First-principles data

r2SCAN gives YPtP in P-6m2 a ⟨v_F²⟩^(1/2) of 0.61 ×10⁶ m/s, a logarithmic average phonon frequency ω_log of 15 meV, a coupling-weighted RMS phonon energy of 19 meV, an EPC constant λ × second moment of the phonon energy ⟨ω²⟩ of 150 meV², a λ-weighted median phonon energy of 15 meV and a phonon cutoff energy of 46 meV. r2SCAN gives antiperovskite La3AlN in Pm-3m a ⟨v_F²⟩^(1/2) of 0.49 ×10⁶ m/s, a logarithmic average phonon frequency ω_log of 13 meV, a coupling-weighted RMS phonon energy of 19 meV, an EPC constant λ × second moment of the phonon energy ⟨ω²⟩ of 130 meV², a λ-weighted median phonon energy of 12 meV and a phonon cutoff energy of 46 meV.